First-principles data

Ti5TaFe6 (space group Immm) was studied in DFT (PBEsol), where its enthalpy of formation equals -0.43 eV per atom.
melt-quenched amorphous C67Si33 (mass density 2.208 g cm⁻³) was studied in r2SCAN+rVV10 (remark: a learned potential made the glass), where its cell pressure equals -3.9 GPa.
Within r2SCAN meta-GGA, KGd(SO4)2·H2O (space group P21/c) is found to have a phonon cut-off frequency ν_max of 3670 cm-1, an ωLO,max at Γ of 3670 cm-1, a DOS-weighted average phonon frequency ωav of 624 cm-1, a Debye temp. (from avg. phonon frequency) of 1198 K, a widest phononic band gap of 1945 cm-1 and a zero-point energy (ZPE) of 116.1 meV per atom.
The 119Sn Mössbauer parameters of BaZn4Sn12 (space group Im-3) was studied in r2SCAN meta-GGA, where its δIS (Sn, rel. to CaSnO3 or SnO2) equals 2.41 mm/s, its ΔEQ(Sn) equals 0.84 mm/s, its EFG Vzz (Sn) equals -10.2 ×10²¹ V/m² and its EFG asymmetry parameter η at the Sn site equals 0.07.
Within HSE06 hybrid DFT, GaInPAs (space group Pmm2) (at 1 GPa) is found to have a maximum first-shell P–neighbour separation r_max of 2.532 Å and a ΔV/V0 of -1.361 %.
Cr6PdGa4 (space group P4/mmm) (u: 4.9, double counting: fixed, bands: pbesol, kelvin: 600) was studied in PBEsol+DMFT at 600 K with U = 4.9 eV and a fixed double counting, where its DMFT magnetic-ion character of the band-edge states (lesser of the two edge values, 0 if there is no gap or a broad band defines it) equals 0.00 %.
TiGeO3 (space group R-3) was studied in r2SCANh, of the electrons alone, at long wavelengths, where its double refraction equals 0.329 and its refractive index equals 2.213.
The Bi self-interstitial in α-Bi2Ti4O11 (in the growth that favours it most) was studied in r2SCAN with HSE06 band edges (remark: further charges may be stable), where its formation energy with the Fermi level at midgap equals 1.57 eV.
NiPt3Ge (space group Pnma) was studied in r2SCAN meta-GGA, where its abs(CQ) for Ge equals 35.8 MHz and its highest-frequency Ge NQR line equals 5.97 MHz.
V2Mo (space group I4/mmm) was studied in r2SCAN meta-GGA, where its resistivity–mean free path product along the worst axis equals 6.55 ×10⁻¹⁶ Ω m².
MgZrZn (space group P4/nmm) (+1.2% biaxial strain in the (001) plane) was studied in PET-MAD-S 1.6 (machine-learned potential) (remark: doubtful: it relaxed to a cell whose proportions differ from the given one's by over 8%), where its strain energy equals 1.321 meV per atom and its average in-plane normal stress (+ tensile, − compressive) equals 0.884 GPa.
zinc-blende AlSb was studied in OFR2, where its unit-cell edge length a equals 6.144 Å. In experiments on it, a = 6.14 Å (zincblende, 298 K).
BaIrNiCu (space group R3m) (-0.8% biaxial strain in the (0001) plane) was studied in HSE06 hybrid DFT (remark: without LO-TO splitting), where its highest-frequency Γ mode without LO–TO splitting equals 247 cm-1.
Within r2SCAN+rVV10, Ga2ZrF6 (space group C2/m) is found to have a conduction-band mass along the layers of 0.63 m_e, a m*_DOS (electrons) of 1.3 m_e, a NC (300 K) of 3.7e+19 per cm³, an energy separation to the next conduction band of 0.68 eV, a mh* of 0.70 m_e and an effective hole mass in the layer plane of 0.47 m_e.
Fe2NbS3 (space group P21/m) was studied in r2SCAN+rVV10, where its mean Bader effective charge QB of Fe equals 0.62 e, its mean Bader effective charge QB of Nb equals 1.54 e and its mean Bader effective charge QB of S equals -0.93 e.
Sr2YIrO6 (space group Fm-3m) was studied in HSE06 hybrid DFT, where its calculated lowest direct bandgap equals 1.29 eV.
K2AgNpCl8 (space group P2/m) was studied in r2SCAN+rVV10, where its enthalpy of formation equals -1.80 eV per atom.
La3RuSn (space group Pm-3m) was studied in r2SCAN meta-GGA, where its volume equals 32.0 Å³/atom.
C4H5NO2S2 (space group P212121) was studied in r2SCAN+rVV10, where its EFG Vzz (N) equals -7.45 ×10²¹ V/m², its EFG asymmetry parameter η at the N site equals 0.35, its abs(CQ) for N equals 3.68 MHz and its highest-frequency N NQR line equals 3.08 MHz.
Within r2SCAN and r2SCAN+rVV10, C11H10Cl2N4OZn (space group Fdd2) (remark: signs depend on the cell's orientation) is found to have an electrooptic constant r33 of 3.64 pm/V, an electrooptic constant r13 of 2.45 pm/V, an electrooptic constant r51 of 2.24 pm/V, an electrooptic constant r23 of -0.65 pm/V and an electrooptic constant r42 of -0.30 pm/V.
Fr3NpF7 (space group Cm) was studied in HSE06 hybrid DFT, where its calculated band gap Eg equals 4.26 eV.
Within r2SCAN meta-GGA, RhPtCu (space group P3m1) is found to have a mean Bader effective charge QB of Rh of 0.00 e, a mean Bader effective charge QB of Pt of -0.29 e and a mean Bader effective charge QB of Cu of 0.29 e.
Within r2SCAN+rVV10, C16H6O10Ti2 (space group I4122) (at 300 K) is found to have a phonon frequency below which 50% of the heat is carried for a grain size of 100 nm of 77 cm-1.
Within r2SCAN+U, CaNp4O12 (space group C2/m) is found to have a formation energy relative to the convex hull of 69 meV per atom and a volumetric mass density of 7.07 g/cm^3.
Ni6BP2 (space group P-62m) was studied in r2SCAN meta-GGA, where its 400–700 nm absorption cross section per volume of a sphere in water in the small-particle limit equals 13 μm²/μm³ and its 700–1350 nm absorption cross section per volume of a sphere in water in the small-particle limit equals 4.3 μm²/μm³.
Be2Si2AsP3 (space group C2) was studied in r2SCAN + spin-orbit coupling, where its undoped Seebeck coefficient along the best-conducting direction at 900 K equals -44 μV/K, its 900 K undoped thermopower along the axis of second-highest σ equals 57 μV/K and its intrinsic thermopower along the third most conductive direction at 900 K equals 40 μV/K.
Within PBEsol+DMFT, YRuSi (space group P4/nmm) is found to have a largest screened d-shell local moment in the paramagnetic phase of 0.054 Bohr magnetons, a largest instantaneous d-shell magnetic moment of 1.428 Bohr magnetons and an effective mass enhancement of 1.043.
Within r2SCAN meta-GGA, ordered Ga0.25Al0.75N (space group P-43m) is found to have a refractive index of 2.128.
Within r2SCAN meta-GGA, BaHfGe2O7 (space group C2) is found to have a static dielectric constant ε0 of 13.2.
Ba2Cu2AlF12 (space group P-1) was studied in r2SCAN shifted to the HSE06 gap, where its refractive index at 589 nm in a direction 57° from the b axis equals 1.35, its principal refractive index at 589 nm (16° from a) equals 1.64 and its principal refractive index at 589 nm (axis inclined 33° to c) equals 1.71.
ordered Ba0.5Ca0.5Sb2 (space group Pm) was studied in r2SCAN+rVV10, where its compression modulus equals 37 GPa.
Hg3As2I2 (space group P-1) was studied in rVV10 (remark: doubtful: it relaxed to a cell whose proportions differ from the given one's by over 8%), where its volume equals 32.7 Å³/atom.